First-principles data

Pt2S5Se3Ta2 (Pm, monoclinic) / PBE+D3(BJ) / unit-cell volume 245.9 Å³ / number of formula units Z 1 / volume per atom 20.49 Å³
CaCo2As2 (I4/mmm) / PET-OMat-S (machine-learned potential) / unit-cell volume 165.1 Å³ / number of formula units Z 2
SrMg5Sn2O (Cm) / r2SCAN / unit-cell volume (Z = 2) 387.8 Å³
GaAl5P6 (Pmm2) / PBEsol / unit-cell volume (Z = 1) 245.0 Å³
Ge2LaRu (P21/m, monoclinic) / PBEsol / unit-cell volume 161.4 Å³ / number of atoms in the cell 8
Mn5PdSn2 (P4/mmm, tetragonal) / r2SCAN / unit-cell volume (Z = 1) 134.0 Å³
K2O6SbTa (Fm-3m, cubic) / SevenNet-l3i5 (machine-learned potential) / unit-cell volume (Z = 4) 519.0 Å³ / volume per atom 12.98 Å³
AlBN2 (Pca21, orthorhombic) / PBEsol / unit-cell volume (Z = 4) 125.2 Å³
Nb4O12Sr3 (Im-3, cubic) / r2SCAN / unit-cell volume 510.7 Å³ / number of atoms in the cell 38
Ba2S6SnTi (R-3, rhombohedral) / PBEsol / unit-cell volume (hexagonal axes, 30 atoms) 695.0 Å³
Ba2O9SnSrZr2 (P-3m1, trigonal) / r2SCAN / unit-cell volume 216.2 Å³ / number of atoms in the cell 15 / volume per atom 14.41 Å³
LaAlGe3 (R-3m) / r2SCAN / unit-cell volume (hexagonal axes) 714.3 Å³ / number of atoms in the cell 30
Ca3Mn3O8Sn (R-3m, rhombohedral) / HSE06 / unit-cell volume (hexagonal axes) 585.9 Å³ / number of atoms in the cell 45 / volume per atom 13.02 Å³
SrMgZnSi2 (I-4) / PBEsol / unit-cell volume (Z = 8) 809.8 Å³
AlGaSSe2 (Pmm2, orthorhombic) / r2SCAN / unit-cell volume (20 atoms) 548.8 Å³
Hg2Sr5 (C2/c, monoclinic) / PBEsol / unit-cell volume (28 atoms) 1139 Å³ / volume per atom 40.69 Å³
AlGa2InP4 (Pm, monoclinic) / MACE-MPA-0 (machine-learned potential) / unit-cell volume 178.4 Å³ / number of formula units Z 1
Ca5O6V (C2/m, monoclinic) / MACE-MPA-0 (machine-learned potential) (remark: not the ground state) / unit-cell volume (Z = 2) 324.5 Å³
Ag2Ba3Pd4Sr (C2, monoclinic) / AM05 / unit-cell volume 506.2 Å³ / number of formula units Z 2
HfNSc2 (Immm, orthorhombic) / PBEsol / unit-cell volume (Z = 2) 140.3 Å³
In2O6SiZn (R3, rhombohedral) / r2SCAN / unit-cell volume (hexagonal axes, 30 atoms) 318.9 Å³
Ca2Cu3P4Pd (P-4m2, tetragonal) / r2SCAN / unit-cell volume 161.0 Å³ / number of formula units Z 1 / volume per atom 16.10 Å³
GdGe38NaS32Se8 (P-1, triclinic) / r2SCAN / unit-cell volume 1747 Å³ / number of formula units Z 1
Pt7Rh (Fm-3m, cubic) / r2SCAN / unit-cell volume 484.5 Å³ / number of formula units Z 4 / volume per atom 15.14 Å³
magnesium monoxide (R-3m, rhombohedral) / rigid-ion Morse (force field) / unit-cell volume (hexagonal axes, Z = 24) 461.0 Å³
Ta2WCN2 (Amm2) / PET-MAD-S 1.6 (machine-learned potential) / unit-cell volume (12 atoms) 128.7 Å³
CaZrP2O8 (C2/m) / r2SCAN / unit-cell volume 316.0 Å³ / number of atoms in the cell 24
TaW5 (C2/m, monoclinic) / r2SCAN / unit-cell volume 194.3 Å³ / number of formula units Z 2
CsRbLi4As2 (Pmm2) / r2SCAN / unit-cell volume (8 atoms) 208.9 Å³ / volume per atom 26.11 Å³
La2In3Sn (Cm) / r2SCAN+SOC / unit-cell volume (12 atoms) 342.1 Å³
CrMnP2Sr (I-4m2, tetragonal) / r2SCAN / unit-cell volume (10 atoms) 192.6 Å³
gallium monoselenide (R3m, rhombohedral) / HSE06 / unit-cell volume (hexagonal axes) 333.6 Å³ / number of atoms in the cell 12